Simulation summary

## LuMn2Si2 (I4/mmm)
PBEsol+SOC results
remark: other calculations of this phase find no net moment
net moment per formula unit: 3.33 μB

## Ti6NiPd intermetallic (P4mm)
r2SCAN meta-GGA results
net moment per formula unit: 0.00 μB

## rocksalt CrN (Fm-3m)
PBE0 results
remark: in its own antiferromagnetic order
net moment per formula unit: 0.00 μB

## hafnium cobalt nickel silicide (HfCoNiSi2) (I-4m2)
GGA-PBE results
remark: other calculations of this phase find no net moment
net moment per formula unit: 0.73 μB

## Ga2SiN3 (Pmc21)
r2SCAN meta-GGA results
net moment per formula unit: 0.00 μB

## β″-Al3Mg
r2SCAN meta-GGA results
net moment per formula unit: 0.00 μB

## Sr(SCN)2 (P-4m2)
r2SCAN meta-GGA results
net moment per formula unit: 0.00 μB

## CrNiRh intermetallic (Imm2)
r2SCAN meta-GGA results
net moment per formula unit: 0.00 μB

## La2I3Br3 (P-6)
r2SCAN+rVV10 results
net moment per formula unit: 0.00 μB

## potassium vanadium oxide (KV3O7) (C2/m)
r2SCAN+U results
net moment per formula unit: 2.00 μB

## lanthanum gallium oxide (La3GaO) (Pm-3m)
r2SCAN meta-GGA results
net moment per formula unit: 0.00 μB

## (POCl3)(Cl2) (P21/m)
r2SCAN+D4 results
net moment per formula unit: 0.00 μB

## VWOs intermetallic (P-3m1)
r2SCAN meta-GGA results
net moment per formula unit: 0.60 μB

## Fe5Al6 intermetallic (Immm)
r2SCAN meta-GGA results
net moment per formula unit: 0.00 μB

## nickel beryllium phosphide (NiBeP) (F-43m)
r2SCAN meta-GGA results
net moment per formula unit: 0.00 μB

## MnTi2Te6 (C2/m)
r2SCAN+rVV10 results
net moment per formula unit: 3.47 μB

## TiVMo2O8 (P-1)
BLYP results
remark: another spin order may be lower
net moment per formula unit: 0.86 μB

## lithium copper sulfide (Li3CuS2) (R-3c)
r2SCAN meta-GGA results
net moment per formula unit: 0.00 μB

## beryllium manganese fluoride (BeMnF4) (I41/amd)
r2SCAN meta-GGA results
net moment per formula unit: 0.00 μB

## RuCo3 intermetallic (R-3m)
GGA-PBEsol results
remark: doubtful; another spin order may be lower
net moment per formula unit: 4.17 μB

## cobalt niobium oxide (Co3Nb4O13) (R3m)
PBE+U results
remark: another spin order may be lower
net moment per formula unit: 9.0 μB

## Cs16NaCu15Se16 (C2/m)
HSEsol results
net moment per formula unit: 0.00 μB

## Hf2PN2 (P63/mmc)
r2SCAN meta-GGA results
net moment per formula unit: 0.00 μB

## AgPO3 (P212121)
r2SCAN+rVV10 results
net moment per formula unit: 0.00 μB